DFT results

La-Cu-Ga-Sn compound La2Cu4GaSn3 (P-4m2) by r2SCAN -> minimum Cu–Sn interatomic distance 2.57 Å, minimum Cu–Ga interatomic distance 2.58 Å, minimum La–Sn interatomic distance 3.36 Å
hafnium germanide HfGe (P6_3/mmc) by r2SCAN -> ΔE_f -0.7 eV/atom
ordered Hg0.5Zn0.5Te (P-4m2) by r2SCAN+rVV10 -> ab-plane hole mass 0.38 m_0, m_h* along c 0.48 m_0
strontium palladium silicide Sr3Pd3Si2 (Pnma) by r2SCAN -> worst-axis ρ_0λ 50.6 ×10⁻¹⁶ Ω m²
cesium cadmium tin telluride Cs2CdSnTe4 (Fddd) by HSE06 -> computed band gap E_g 1.6 eV
amorphous In66Sn20Mg14 oxide by r2SCAN+rVV10 (remark: a learned potential made the glass) -> minimum thermal conductivity κ_min at room temperature from the Cahill model 0.91 W/mK, Cahill–Pohl κ_min(T → ∞) 1.0 W/mK, v_L 5.05 km s⁻¹, transverse sound speed c_T 2.51 km s⁻¹
copper tin sulfide Cu4SnS4 (P2_1/c) by r2SCAN -> minimum Cu–S interatomic distance 2.21 Å, minimum Sn–S interatomic distance 2.44 Å
Cs2Li2TiO4 (P-1), holes by r2SCAN + SOC (remark: The holes are so heavy that they may hop rather than move in bands, which the calculation assumes) -> thermopower at room temperature for a doping level of 1e+18 cm⁻³ 724 uV/K, thermopower at room temperature for a doping level of 1e+19 cm⁻³ 526 uV/K, thermopower at room temperature for a doping level of 1e+20 cm⁻³ 327 uV/K, thermopower at room temperature for a doping level of 1e+21 cm⁻³ 127 uV/K
Ca-La-Mg compound CaLa2Mg (P4mm) by r2SCAN -> minimum Ca–Mg interatomic distance 3.45 Å, minimum La–Mg interatomic distance 3.49 Å, closest La–La contact distance 3.70 Å
LiCu3 (I4/mmm), (112) surface by RPBE (remark: on (112), O next to Cu and Li, H to Cu) -> RPBE dissociative adsorption energy of H2O (adjacent fragments) -0.70 eV
Ca-Pd-Bi compound Ca6PdBi2 (P-62m) by r2SCAN+rVV10 -> number of electrons in occupied 4d states per Pd atom 9.7, band center ε_4d − E_F of occupied Pd states -2.78 eV, number of electrons in occupied 6s states per Bi atom 1.9, band center ε_6s − E_F of occupied Bi states -10.93 eV, number of electrons in occupied 6p states per Bi atom 4.9, band center ε_6p − E_F of occupied Bi states -2.43 eV
In2HfSiO7 (Cm), +1.6% uniaxial strain along [001], other dimensions held by PBEsol -> E(ε) − E(0) 1.354 meV/atom, uniaxial tensile stress (negative in compression) 2.527 GPa
C15H15Cl5Cu5N3S3 (Cm) by r2SCAN+rVV10 -> E_hull 190 meV/atom, cohesive energy E_c 4.58 eV/atom, mass per unit volume 2.49 g/cm3
yttrium indium copper oxide YInCu2O4 (R-3m), (2,2) superlattice by LDA+U -> computed band gap E_g 0.6 eV
La-Pt-Zn compound La8PtZn2 (C2/m) by r2SCAN -> ratio of absorption cross-section to particle volume for a small sphere suspended in water at wavelengths of 400 to 700 nm 17 μm²/μm³, ratio of absorption cross-section to particle volume for a small sphere suspended in water at wavelengths of 700 to 1350 nm 3.6 μm²/μm³
amorphous Sb24Ge6Se70 by r2SCAN+rVV10 (remark: a learned potential made the glass) -> specific heat capacity in the harmonic approximation at 500 K 0.276 J/(g K), specific heat capacity in the harmonic approximation at 600 K 0.278 J/(g K)